With PBEsol, we obtain for ScInS2 (R3m, rhombohedral) a lowest optical phonon at the zone centre (negative if imaginary) of 48.29 cm⁻¹.

Calculations on MgMnCo2 (P4/mmm) (-2.25% biaxial strain in the (001) plane) with HSE03 (remark: doubtful: it relaxed to a cell whose proportions differ from the given one's by over 8%) yield a lowest optical phonon at the zone centre (negative if imaginary) of 126.6 cm⁻¹.

With PET-OMat-S (machine-learned potential), we obtain for Mo3Cu (P2/m, monoclinic) a lowest optical phonon at the zone centre (negative if imaginary) of 53.08 cm⁻¹.

Calculations on BaAg2Br8 (I422, tetragonal) with PET-MAD-S 1.6 (machine-learned potential) (remark: doubtful: it relaxed to a cell whose proportions differ from the given one's by over 8%) yield a lowest optical phonon at the zone centre (negative if imaginary) of 22.37 cm⁻¹.

With PBEsol, we obtain for β-Al2TiO5 (Cmcm) (+2.4% uniaxial strain along [010], other dimensions held) a lowest optical phonon at the zone centre (negative if imaginary) of 155.8 cm⁻¹, a mean electronic relative permittivity of 4.177 and a long-wavelength refractive index (mean over directions) of 2.044. In experiments on unstrained Al2TiO5 (orthorhombic, Cmcm), the refractive index is 2.04 (at 589 nm, greatest principal value).

Calculations on PbTe3 (P4/mmm, tetragonal) with PET-OMAD-S (machine-learned potential) yield a lowest optical phonon at the zone centre (negative if imaginary) of 29.42 cm⁻¹.

Calculations on SrZrPt2Zn2 (P-3m1, trigonal) with HSE06 yield a lowest optical phonon at the zone centre (negative if imaginary) of 61.45 cm⁻¹.

With revPBE0, we obtain for SnGeTiO6 (P312, trigonal) (in the SnGeSiO6 lattice) a lowest optical phonon at the zone centre (negative if imaginary) of 117.2 cm⁻¹.

Calculations on 2H-WS2 (P63/mmc) (+3.38% shear strain between [11-20] and [0001]) with rev-vdW-DF2 yield a lowest optical phonon at the zone centre (negative if imaginary) of 21.20 cm⁻¹.

Calculations on Co5Ni (Cmmm) with SevenNet-0 (machine-learned potential) yield a lowest optical phonon at the zone centre (negative if imaginary) of 134.3 cm⁻¹.

Calculations on gallium niobate (GaNbO4) (I-4, tetragonal) ([110] axis strained uniaxially by -1%) with PBEsol yield a lowest optical phonon at the zone centre (negative if imaginary) of 18.49 cm⁻¹, a mean electronic relative permittivity of 2.462 and a long-wavelength refractive index (mean over directions) of 1.569.

Calculations on CdHe2TiF6 (Fm-3m, cubic) with PBEsol yield a lowest optical phonon at the zone centre (negative if imaginary) of 35.64 cm⁻¹, a mean electronic relative permittivity of 2.416, a long-wavelength refractive index (mean over directions) of 1.554 and a birefringence (extraordinary less ordinary index) of 0.000.

Calculations on VMo2W3 (P4/mmm, tetragonal) with MACE-MPA-0 (machine-learned potential) yield a lowest optical phonon at the zone centre (negative if imaginary) of 90.03 cm⁻¹.

Calculations on HfTaMg2 (P4/mmm) with PET-OMat-S (machine-learned potential) yield a lowest optical phonon at the zone centre (negative if imaginary) of 97.61 cm⁻¹.

With MACE-MPA-0 (machine-learned potential), we obtain for BaIrCuZn (R3m) a lowest optical phonon at the zone centre (negative if imaginary) of 42.77 cm⁻¹.

With LDA, we obtain for AgPdAl2 (Fm-3m) a lowest optical phonon at the zone centre (negative if imaginary) of 112.1 cm⁻¹.

With r2SCAN+rVV10, we obtain for tin sesquisulfide (Sn2S3) (R-3m, rhombohedral) a lowest optical phonon at the zone centre (negative if imaginary) of 45.55 cm⁻¹.

Calculations on zinc-blende Si0.5Ge0.5 (+2.25% strain along the [110] axis, no transverse cell relaxation) with PBEsol yield a lowest optical phonon at the zone centre (negative if imaginary) of 393.3 cm⁻¹.

Calculations on YHgPb (P63mc, hexagonal) with HSE06 yield a lowest optical phonon at the zone centre (negative if imaginary) of -30.67 cm⁻¹.

Calculations on SrZnGa2Sn (Imm2) with SevenNet-l3i5 (machine-learned potential) yield a lowest optical phonon at the zone centre (negative if imaginary) of 43.06 cm⁻¹.

Calculations on Ga2Al5As2Sb5 (R3m, rhombohedral) with HSE06 yield a lowest optical phonon at the zone centre (negative if imaginary) of 31.49 cm⁻¹.

Calculations on InSnSb2 (Cmmm, orthorhombic) with HSE06 yield a lowest optical phonon at the zone centre (negative if imaginary) of -123.9 cm⁻¹.

With r2SCAN, we obtain for RhSn (P63/mmc, hexagonal) a lowest optical phonon at the zone centre (negative if imaginary) of 142.2 cm⁻¹.

Calculations on WZrTa2Ge2 (I4mm, tetragonal) (in the HfZrTa2Ge2 lattice) with PET-MAD-S 1.6 (machine-learned potential) yield a lowest optical phonon at the zone centre (negative if imaginary) of 52.94 cm⁻¹.